{"formula": "IO6ScSi", "sg": "#149", "xc": "MACE-MPA-0 (machine-learned potential)", "elastic modulus C11 [GPa]": 221.1, "elastic modulus C12 [GPa]": 218.3, "elastic modulus C13 [GPa]": 133.0, "elastic modulus C33 [GPa]": 296.0, "elastic modulus C44 [GPa]": 91.63}
{"formula": "S3SiTe3Y8", "sg": "#166", "xc": "r2SCAN+rVV10", "n(Te 5p) per atom summed over filled states": 4.5, "centroid of the occupied Te 5p PDOS (E_F = 0) [eV]": -4.09, "n(S 3p) per atom summed over filled states": 4.6, "centroid of the occupied S 3p PDOS (E_F = 0) [eV]": -5.46}
{"formula": "Al2Cu9Ga", "sg": "#123", "xc": "DFT (r2SCAN)", "C11 [GPa]": 174, "C12 [GPa]": 131, "C13 [GPa]": 145, "C33 [GPa]": 167, "C44 [GPa]": 96.4, "C66 [GPa]": 88.9}
{"formula": "MnP-type AsRh", "xc": "phonons alone in r2SCAN, at 300 K", "r2SCAN electron mean free path at 300 K, including any spin-orbit correction [nm]": 4.4, "r2SCAN electron-phonon resistivity at 300 K, SOC-corrected where applicable [uOhm cm]": 55.12}
{"formula": "vaterite-type BGdO3", "sg": "#15", "xc": "DFT (r2SCAN)", "closest B–O contact distance [Å]": 1.44, "closest Gd–O contact distance [Å]": 2.29}
{"formula": "Ba4BrPt2", "sg": "#166", "xc": "r2SCAN+rVV10", "average Ba Bader charge [e]": 1.06, "average Pt Bader charge [e]": -1.70, "average Br Bader charge [e]": -0.86}
{"formula": "Fr3P", "sg": "#194", "xc": "r2SCAN+rVV10", "phosphorus electric field gradient (V_zz) [×10²¹ V/m²]": 0.30, "P quadrupolar asymmetry parameter η_Q": 0.00}
{"formula": "BiCs2SbTe4", "sg": "#6", "case": "2/2 superlattice", "xc": "hybrid DFT (HSE06)", "mean bond length at the Sb site for 6-fold coordination [Å]": 3.100, "mean bond length at the Bi site for 6-fold coordination [Å]": 3.158}